Simulation summary

Fe₂In (P-3m1, No. 164) | PBEsol+SOC (remark: another spin order may be lower) | net magnetic moment 4.65 μB/formula unit
GeF2 (P212121) | r²SCAN+D4 | magnetic moment per formula unit 0.00 μB
cubic double perovskite strontium aluminum niobate | HSE | net moment 0.00 μB per formula unit
Sc₃Hf₄Co₆ (P4/m, No. 83) | r²SCAN | magnetic moment 4.41 μB/formula unit
MnNi6Hg (P-6m2) | r²SCAN (remark: another spin order may be lower) | magnetic moment per formula unit 7.27 μB
hexagonal potassium hexafluoromanganate(IV) | r²SCAN | net moment 3.00 μB/formula unit
ZnGaSe₂ (P3m1, No. 156) | r²SCAN+D4 | net magnetic moment 0.00 μB/formula unit
NaAg3Ga20S32 (I-42m) | HSE | net magnetic moment 0.00 μB/formula unit
Li₂EuCd (Fm-3m, No. 225) | r²SCAN | net magnetic moment 0.00 μB per formula unit
Ir₅Be₃Si₂ (R-3m, No. 166) | r²SCAN | net moment 0.00 μB per formula unit
NiTi₂O₂(PO₄)₂ (P2₁/c, No. 14) | r²SCAN+U | magnetic moment 2.00 μB per formula unit
K₂MnI₆ (Fm-3m, No. 225) | N12 (remark: another spin order may be lower) | magnetic moment 3.03 μB per formula unit
PtCoAl (C2/m, No. 12) | TM (remark: another spin order may be lower) | magnetic moment 1.12 μB/formula unit
RuCoNi₂ (P-6m2, No. 187) | TPSS (remark: another spin order may be lower) | total magnetic moment 2.70 μB/formula unit
Ge₂S₃F (R3, No. 146) | r²SCAN+rVV10 | net moment 0.00 μB/formula unit
Ta₅Nb₃O₂₀ (C2/m, No. 12) | r²SCAN | total magnetic moment 0.00 μB per formula unit
Na3C6S (Immm) | GGA-PBEsol | magnetic moment per formula unit 0.00 μB
Li₂ZnSi (P6₃/mmc, No. 194) | r²SCAN | magnetic moment 0.00 μB/formula unit
ZrFe₂Ga (Fm-3m, No. 225) | GGA-PBEsol | net magnetic moment 0.88 μB/formula unit
PuCu4Ga (Cmmm) | r²SCAN (remark: the magnetic order is undecided) | total magnetic moment 5.57 μB per formula unit
NaBiP₂Se₆ (P2₁, No. 4) | r²SCAN | net moment 0.00 μB per formula unit
KYPt₄ (P6/mmm, No. 191) | r²SCAN | magnetic moment per formula unit 0.00 μB
FeNi₂Rh₃ (Cmmm, No. 65) | r²SCAN (remark: the magnetic order is undecided) | net magnetic moment 7.13 μB/formula unit
Cs₂Zn₃CrP₄ (C222, No. 21) | GGA-PBE | net moment 0.00 μB/formula unit
Li₃SnSb₃Te₇ (R3, No. 146) | r²SCAN | total spin moment 0.00 μB/formula unit
inverse spinel Mn₂FeO₄ (Imma, No. 74) | PBE+U | total spin moment per formula unit 0.00 μB
Mg₂IrSi (R3m, No. 160) | r²SCAN | net moment 0.00 μB/formula unit
LiMg₂Ga (Fm-3m, No. 225) | r²SCAN | total spin moment 0.00 μB per formula unit
silver antimony telluride (AgSbTe₂) (I-42d, No. 122) | r²SCAN+rVV10 | total magnetic moment 0.00 μB/formula unit
Pt₃GaSi₅ (Pmn2₁, No. 31) | r²SCAN | total spin moment 0.00 μB per formula unit
NiMnSbO₆ (P-31c, No. 163) | r²SCAN+U | total spin moment 0.00 μB/formula unit
Ti₂Ag₃ (I4/mmm, No. 139) | HSE (remark: another spin order may be lower) | net moment per formula unit 2.39 μB